Q: What does r2SCAN meta-GGA give for a Cu7Ag(2 0 1) slab (Cmmm, No. 65) (Cu7Ag-terminated, with Cu7Ag beneath)?
A: The outward displacement of the outermost Cu atoms relative to the slab centre is -0.07 Å and the outward displacement of the outermost Ag atoms relative to the slab centre is 0.17 Å.

Task: estimate the r²SCAN+DMFT at 600 K with a fixed double counting, paramagnetic result for CoNi3Be4 (Cmmm) (double counting: fixed, bands: r2scan, kelvin: 600).
Answer: DMFT gap in the paramagnetic phase 0.0 eV, mass enhancement m*/m from DFT+DMFT 1.21, DMFT Sommerfeld coefficient per mole of formula units 3.5 mJ/(mol K²), largest dynamically screened local magnetic moment along a single axis in the paramagnetic phase (DMFT) 0.06 Bohr magnetons and largest DMFT instantaneous local moment m_inst along the spin quantisation axis 1.24 Bohr magnetons

Task: estimate the r²SCAN+U result for Zn2MnSiO4(OH)2 (P21/c).
Answer: nearest-neighbour bond length d(H–O) 0.97 Å, nearest-neighbour bond length d(Si–O) 1.63 Å, nearest-neighbour bond length d(Zn–O) 1.93 Å and nearest-neighbour bond length d(Mn–O) 2.17 Å

Q: What does r²SCAN+U give for NiGaRhO4 (P4_122, No. 91)?
A: The basal-plane hole effective mass is 2.5 m0 and the m*h,∥c is 3.1 m0.